DFT results

Task: estimate the DFT-r2SCAN result for orthorhombic Ga1 Sr1 Zn2 [#38].
Answer: absorption of a small sphere in water (400 to 700 nm) 15 μm²/μm³ and absorption of a small sphere in water (700 to 1350 nm) 6.2 μm²/μm³

Task: estimate the r²SCAN+rVV10 result for hexagonal LaAg3(CN)6·3H2O [#193].
Answer: vibrational free energy (50 K) 135 meV/atom, vibrational free energy (100 K) 132 meV/atom, vibrational free energy (200 K) 119 meV/atom, vibrational free energy (298 K) 99 meV/atom, vibrational free energy (600 K) 6 meV/atom and vibrational free energy (1000 K) -166 meV/atom

Q: What does DFT-r2SCAN give for monoclinic Bi2 Ir1 Li1 O6 [#14]?
A: The quadrupole coupling size (Bi) is 280 MHz and the highest NQR line (Bi) is 46.7 MHz.

Q: What does r²SCAN+U give for monoclinic F9 Fe10 O11 [#6]?
A: The magnetic moment is 0.03 μB/atom.

Q: What does DFT-r2SCAN give for a (10-19)-oriented hexagonal B2 N8 Nb9 surface [#187]?
A: The surface energy is 2.79 J/m2.

Task: estimate the r²SCAN0 result for lanarkite (monobasic lead sulfate).
Answer: static dielectric constant 23.3

Q: What does r²SCAN+U give for K2U(PO4)2 [P-3]?
A: The mean Bader basin volume (K) is 20.4 Å³, the mean Bader basin volume (U) is 17.4 Å³, the mean Bader basin volume (P) is 2.8 Å³ and the mean Bader basin volume (O) is 17.5 Å³.

Task: estimate the DFT-r2SCAN result for tetragonal As2 Cu1 Th1 [#129].
Answer: mass that the first step takes up as Mg 2.7 %

Task: estimate the PET-MAD-S 1.6 (machine-learned potential) result for monoclinic Ag2 F6 Ga1 In1 [#12].
Answer: volume 13.5 Å³/atom

Task: estimate the DFT-r2SCAN result for luberoite (Pt5Se4) (absolute temperature 300 K).
Answer: frequency below which heat is carried (50%) 48 cm-1 and frequency below which heat is carried (90%) 99 cm-1

Q: What does DFT-r2SCAN give for the (100) surface of Mg4AgCu [I422] (9.7 Å film)?
A: The mean distance to the nearest neighbour is 2.700 Å, the distance between the film's outermost nuclei is 8.316 Å and the shortest distance between two atoms is 2.664 Å.

Task: estimate the r²SCAN+rVV10 result for hexagonal Mg(0001) deposited on rhombohedral Bi2Te2Se(0001).
Answer: shortest distance across 2.93 Å and interface dipole -0.354 eV

Task: estimate the r²SCAN+rVV10 result for hexagonal Ba1 Hf1 Se3 [#194].
Answer: absorption of a small sphere in water (400 to 700 nm) 6.6 μm²/μm³ and absorption of a small sphere in water (700 to 1350 nm) 4.8 μm²/μm³

Q: What does DFT-r2SCAN give for trigonal As2 Cs2 O6 Zr1 [#164]?
A: The electrons per atom (filled shells, As 4p) is 1.8, the band centre from the valence band top (filled shells, As 4p) is -3.89 eV, the electrons per atom (filled shells, O 2p) is 5.0 and the band centre from the valence band top (filled shells, O 2p) is -3.00 eV.

Task: estimate the r²SCAN+rVV10 result for CsLaZnTe3 [Cmcm].
Answer: electron mass (along a) 0.28 m_e, electron mass (along c) 0.78 m_e and electron mass (along b) 3.5 m_e

Q: What does DFT-r2SCAN give for ZrGaAl [Pnma]?
A: The volume is 17.6 Å³/atom.

Task: estimate the r²SCAN with spin–orbit coupling result for holes in Pb2O3 [Cmcm] (remark: The undoped crystal's own electrons and holes change the coefficient by 10 μV/K or more up to 10¹⁸ per cm³ at 900 K, and the second set's often at heavier doping and lower temperature too. Those values hang on the gap, and on giving electrons and holes the same relaxation time. r2SCAN usually makes a gap too narrow. HSE06 gives these bands a gap of 1.86 eV).
Answer: Seebeck coefficient at 300 K (doping 1e+18 per cm³) 660 μV/K, Seebeck coefficient at 300 K (doping 1e+19 per cm³) 463 μV/K, Seebeck coefficient at 300 K (doping 1e+20 per cm³) 276 μV/K and Seebeck coefficient at 300 K (doping 1e+21 per cm³) 134 μV/K

Q: What does DFT-r2SCAN give for Mg2ZrIn4Sn [I4/mmm]?
A: The states at the Fermi level is 0.52 per eV per atom.

Task: estimate the DFT-r2SCAN result for SrSnSi3O9 [P-6c2] (at 600 K).
Answer: lattice thermal conductivity (a) 1.9 W/(m K), lattice thermal conductivity (b) 1.9 W/(m K) and lattice thermal conductivity (c) 2.8 W/(m K)

Q: What does DFT-r2SCAN give for rhombohedral Pd3 Pt3 Rh1 [#148]?
A: The field gradient Vzz (Rh) is 0.47 ×10²¹ V/m², the field gradient's asymmetry (Rh) is 0.00, the field gradient Vzz (Pd) is -0.85 ×10²¹ V/m², the field gradient's asymmetry (Pd) is 0.90, the quadrupole coupling size (Pd) is 13.6 MHz and the highest NQR line (Pd) is 3.65 MHz.

Task: estimate the DFT-r2SCAN result for tetragonal Ge1 Mn1 Ta4 [#124].
Answer: theoretical band gap 0.00 eV

Q: What does DFT-r2SCAN give for monoclinic Cr2 Na2 Np1 S6 [#12]?
A: The elastic constant (C11) is 110 GPa, the elastic constant (C12) is 34.7 GPa, the elastic constant (C13) is 16.8 GPa, the elastic constant (C22) is 109 GPa, the elastic constant (C23) is 23.4 GPa and the elastic constant (C33) is 59.5 GPa.

Q: What does r²SCAN+rVV10 give for cubic La6 Mg2 N1 O1 [#225]?
A: The field gradient Vzz (N) is 0.00 ×10²¹ V/m².

Q: What does r²SCAN with spin–orbit coupling give for CaMnIrP2 [I-4m2]?
A: The orbital moments (spins along c, Ir) is 0.006 μB.

Q: What does DFT-r2SCAN give for monoclinic Nb3 Ta2 [#12]?
A: The plasma frequency is 6.56 eV, the rms Fermi velocity is 4.82 ×10⁵ m/s, the resistivity times mean free path is 6.01 ×10⁻¹⁶ Ω m², the lowest plasma frequency is 6.28 eV, the highest plasma frequency is 6.85 eV and the resistivity times mean free path along best axis is 5.70 ×10⁻¹⁶ Ω m².

Q: What does DFT-r2SCAN give for orthorhombic Pt4 Sn4 Y3 [#71]?
A: The interband ε2 (3 eV) is 13 and the interband ε2 (5 eV) is 8.6.

Task: estimate the rVV10 result for a 2D sheet of rhombohedral silicon phosphide [#166] (3 monolayers).
Answer: cleavage energy 0.39 J/m2

Q: What does DFT-r2SCAN give for YHf2Cu4Si4 [Immm]?
A: The field gradient Vzz (Y) is 1.01 ×10²¹ V/m², the field gradient's asymmetry (Y) is 0.52, the field gradient Vzz (Hf) is 9.03 ×10²¹ V/m², the field gradient's asymmetry (Hf) is 0.49, the quadrupole coupling size (Hf) is 736 MHz and the highest NQR line (Hf) is 154 MHz.

Q: What does DFT-r2SCAN give for cubic Cu1 Ir1 Rh1 Ta1 [#216]?
A: The states at the Fermi level per eV per atom of its element (Ta 5d) is 0.17, the states at the Fermi level per eV per atom of its element (Rh 4d) is 0.18, the states at the Fermi level per eV per atom of its element (Ir 5d) is 0.16 and the states at the Fermi level per eV per atom of its element (Cu 3d) is 0.027.

Task: estimate the DFT-r2SCAN result for tetragonal Al5 Pd1 Ti4 [#123].
Answer: states at the Fermi level per eV per atom of its element (Ti 3d) 1.17, states at the Fermi level per eV per atom of its element (Pd 4d) 0.19 and states at the Fermi level per eV per atom of its element (Al 3p) 0.21

Task: estimate the HSE06 with spin–orbit coupling result for orthorhombic Bi2 Ca2 Zn1 [#36].
Answer: undoped Seebeck coefficient (300 K) -19 μV/K, undoped Seebeck coefficient (600 K) -22 μV/K and undoped Seebeck coefficient (900 K) -24 μV/K

Task: estimate the r²SCAN with HSE06 band edges result for O replacing F in tetragonal F4 Sr1 Zn1 [#88].
Answer: zero phonon line (electron capture at charge 0) 4.08 eV, relaxation energy (electron capture at charge 0) 2.30 eV, mean phonon energy (electron capture at charge 0) 29 meV, lower bound on the Huang Rhys factor (electron capture at charge 0) 79.7, classical barrier to nonradiative capture (electron capture at charge 0) 0.35 eV and emission peak if radiative (electron capture at charge 0) 1.79 eV